LaO2 (space group I4_1/amd, no. 141) | optB88-vdW | cell volume 255.2 Å³ | number of formula units Z 4 | volume per atom 21.26 Å³
Pt2CdZn (space group Pmmm) | r2SCAN meta-GGA | unit cell volume (4 atoms) 62.60 Å³ | volume per atom 15.65 Å³
alane (AlH3) (space group R-3c, no. 167) | r2SCAN0 | conventional cell volume (hexagonal axes) 196.3 Å³ | number of formula units Z 6
rock-salt lithium chloride (space group Fm-3m, no. 225) | PBEsol+D3(BJ) | unit cell volume (Z = 4) 124.3 Å³
Nb4Pd (space group Fmmm, no. 69) | PET-MAD-S 1.6 (machine-learned potential) | unit cell volume (20 atoms) 348.8 Å³ | volume per atom 17.44 Å³
Ga3Se4 (space group P2/c, no. 13) | r2SCAN+rVV10 | unit-cell volume 710.1 Å³ | number of formula units Z 4 | volume per atom 25.36 Å³
NaBeBO3 (space group P6_3/m, no. 176) | r2SCAN+rVV10 | cell volume V 118.8 Å³ | number of formula units Z 2
CdMg3Se4 (space group R-3m, no. 166) | r2SCAN meta-GGA | conventional cell volume (hexagonal axes) 507.7 Å³ | number of formula units Z 3 | volume per atom 21.16 Å³
C14H42CdN4O16 (space group C2, no. 5) | r2SCAN+rVV10 | unit cell volume (154 atoms) 1217 Å³
MgIn2GaSn2 (space group Ibam, no. 72) | GGA-PBEsol | unit cell volume 592.4 Å³ | number of formula units Z 4
chromium diarsenide (CrAs2) (space group Cmc2_1, no. 36) | PET-OMat-S (machine-learned potential) | volume of the unit cell (12 atoms) 185.3 Å³
Ba2AuAs (space group Fm-3m) | DFT-LDA | unit cell volume (16 atoms) 467.3 Å³